formula	space group	functional	result
CaMgO8W2	P21/c	r²SCAN+U ΔSCF, scaled to measurement	estimated energy of the first Ce³⁺ 4f–5d absorption band 3.40 eV
La4O7Rh	C2/m	r2SCAN	La phonon band center 136 cm-1; Rh phonon band center 189 cm-1; O phonon band center 350 cm-1